Simulation summary

Formula  Symmetry  Method  Result
Cs2K4Fe2O5  C2/m  r2SCAN+U  conventional cell volume 551.5 Å³; number of formula units Z 2
monoclinic TaPd5  C2/m  MACE-MPA-0 (machine-learned potential)  unit cell volume (Z = 2) 186.6 Å³
monoclinic Ag2CuF6  P2_1/c  r2SCAN+U  unit cell volume 246.8 Å³; number of atoms in the cell 18
trigonal In2GaAlN4  P3m1  MACE-MPA-0 (machine-learned potential)  unit cell volume 108.7 Å³; number of atoms in the cell 8
rhombohedral CuZn7Al7GeP8S8  R3m  r2SCANh  unit-cell volume (hexagonal axes, 96 atoms) 1902 Å³
GdGaO3  R3c  MACE-MPA-0 (machine-learned potential)  unit cell volume (hexagonal axes, Z = 6) 349.6 Å³; volume per atom 11.65 Å³
Ti4MoV3C4  R3m  r2SCAN meta-GGA  cell volume (hexagonal axes) 437.7 Å³; number of atoms in the cell 36
monoclinic PdVB5P6O26  P2  r2SCAN meta-GGA  volume of the conventional unit cell 450.1 Å³; number of atoms in the cell 39